With r²SCAN+rVV10, we obtain for Fd-3m Ge(110) on P-1 Te3SeO8(001) a work of interfacial separation of 0.409 J/m2, a shortest film–substrate distance of 1.92 Å and an interface dipole of 0.891 eV.
With r2SCAN meta-GGA, we obtain for hexagonal MgMoB4 (space group P6/mmm, no. 191) an elastic stiffness constant C11 of 604 GPa, an elastic stiffness constant C12 of 80.3 GPa, an elastic stiffness constant C13 of 52.1 GPa, an elastic stiffness constant C33 of 394 GPa and an elastic stiffness constant C44 of 134 GPa.